First-principles data

r2SCAN gives Na₂CuFe₂O₆ (C2) a volume of the conventional unit cell of 240.9 Å³ and a number of atoms in the cell of 22. PET-OMAD-S (machine-learned potential) gives Ca₂Pd₂Cu (Immm) a unit cell volume (Z = 2) of 199.6 Å³ and a volume per atom of 19.96 Å³. r²SCAN+SOC gives Lu₄SiGe₃S₄ (I4̄2m) a unit cell volume of 466.1 Å³ and a number of formula units Z of 2. r²SCAN+rVV10 gives Co3MnSe4 (P-3m1) a cell volume V of 130.4 Å³ and a number of atoms in the cell of 8. PET-OMat-S (machine-learned potential) predicts that rhombohedral potassium metaniobate has a volume of the conventional unit cell (hexagonal axes, 15 atoms) of 205.5 Å³. r2SCAN gives CsCa₃O (P4mm) a volume of the unit cell (40 atoms) of 1782 Å³. AM05 predicts that TiNbRu2 (P4/mmm) has a unit-cell volume (4 atoms) of 58.95 Å³ and a volume per atom of 14.74 Å³. r2SCAN predicts that FeB-type manganese monoboride (Pnma) has a volume of the conventional unit cell of 66.56 Å³ and a number of atoms in the cell of 8. PBEsol gives AgCuPS₄ (I4̄) a unit cell volume of 291.6 Å³, a number of atoms in the cell of 14 and a volume per atom of 20.82 Å³. HSE06 predicts that Ba₃As₂Bi (P6̄2m) has a unit cell volume (Z = 2) of 471.0 Å³. LDA gives rock-salt indium mononitride a unit cell volume of 99.20 Å³ and a number of atoms in the cell of 8. PET-OMat-S (machine-learned potential) gives Cr₃MnSe₄ (P2/m) (remark: not the ground state) a unit cell volume (8 atoms) of 154.1 Å³. SevenNet-l3i5 (machine-learned potential) predicts that chalcopyrite CdGeAs2 (I-42d) has a volume of the conventional unit cell (16 atoms) of 422.1 Å³. r2SCAN gives KNa₂AuH₅ (I4/mcm) a unit cell volume (Z = 4) of 543.6 Å³. r2SCAN predicts that scheelite strontium tungsten oxide has a volume of the conventional unit cell (Z = 4) of 352.3 Å³. LDA predicts that TlSe-type thallium indium sulfide has a cell volume of 378.9 Å³ and a number of atoms in the cell of 16.